According to r²SCAN, tetragonal Ti2TaSb (P4/mmm) has a shear modulus μ of 79.5 GPa, a Young's modulus E of 201 GPa, a ν of 0.27, a density of 9.19 g/cc, a hydrostatic bulk modulus of 144 GPa and a universal anisotropy index A^U of 0.24.

According to a learned potential, Reuss's bound at 300 K, on a structure that the potential relaxed and DFT didn't, rhombohedral V2Ru2Ge (R-3m) has a Reuss bulk modulus at 300 K from a machine-learning interatomic potential of 231.2 GPa.

At the HISS+SOC level, orthorhombic CsMgAgS2 (Cmme) shows a lowest optical phonon frequency at Γ (imaginary shown as negative) of 27.02 1/cm.

According to GGA-PBEsol, Ti2Pd4Ni2B (I4/mmm) has a lowest optical phonon frequency at Γ (imaginary shown as negative) of 27.25 1/cm.